First-principles data

Calculations on Pb2TiSnO6 in #123 with SevenNet-l3i5+D3(BJ) (machine-learned potential) yield a volume of the conventional unit cell of 130.3 Å³ and a number of formula units Z of 1.
Calculations on Ru2Al3 in #139 with DFT-r2SCAN yield a volume of the unit cell of 135.1 Å³ and a number of formula units Z of 2.
With HSE06+D3(BJ), we obtain for Bi3AsS2Se4 in #8 a volume of the conventional unit cell of 503.3 Å³ and a number of atoms in the cell of 20.
With DFT-HSE06, we obtain for CaMg28FeCr2O32 in Fmmm a unit cell volume of 2447 Å³ and a number of formula units Z of 4.
With DFT-r2SCAN, we obtain for Rb2HgH4 in P21/m a unit cell volume of 324.8 Å³, a number of formula units Z of 2 and a volume per atom of 23.20 Å³.
Calculations on K4Mo3Re6O27 in #156 with DFT-r2SCAN yield a unit cell volume (Z = 1) of 502.0 Å³.
With DFT-r2SCAN, we obtain for MgCdTe2 in #8 a cell volume of 552.1 Å³ and a number of formula units Z of 4.
With PET-OMAD-S (machine-learned potential), we obtain for Na2PbBr4 in #65 a cell volume V (14 atoms) of 435.0 Å³.